| Crystal | Symmetry | Theory | Magnetic moment per atom [Bohr magnetons per atom] |
|---|---|---|---|
| CuSeCl | #64 | r2SCAN+rVV10 | 0.0 |
| CrFe3 | #65 | r2SCAN meta-GGA | 1.7 |